First-principles data

Ba3Au2Sn2 (C2/m)
functional: DFT-r2SCAN
average QTAIM charge of Ba: 1.26 e
average QTAIM charge of Au: -0.89 e
average QTAIM charge of Sn: -1.00 e

NiPtGe2 (Pmc21, no. 26)
functional: DFT-r2SCAN
average QTAIM charge of Ni: -0.10 e
average QTAIM charge of Pt: -0.68 e
average QTAIM charge of Ge: 0.39 e

La3GeS2 (P-3m1, no. 164)
functional: r²SCAN+rVV10
average QTAIM charge of La: 1.60 e
average QTAIM charge of Ge: -1.81 e
average QTAIM charge of S: -1.49 e

Sr2Ca3As3 (P63/mcm)
functional: r²SCAN+rVV10
average QTAIM charge of Sr: 1.35 e
average QTAIM charge of Ca: 1.31 e
average QTAIM charge of As: -2.12 e